Task: estimate the r²SCAN with HSE06 band edges result for antisite Ca on the Sn sublattice in rhombohedral CaSnO3 (calcium stannate) (R-3) (remark: further charges may be stable).
Answer: unpaired electrons (charge 0) 0.00, unpaired electrons (charge -1) 1 and unpaired electrons (charge -2) 0.00

Task: estimate the r²SCAN with HSE06 band edges result for a vacancy on the Al sublattice in monoclinic YAl7N8 (yttrium aluminum nitride) (Cm) (Wyck. 4b, frac. coords. 0.35 0.25 0.18) (remark: further charges may be stable).
Answer: unpaired electrons (charge +1) 2, unpaired electrons (charge 0) 1, unpaired electrons (charge -1) 0.00, unpaired electrons (charge -2) 1 and unpaired electrons (charge -3) 0.00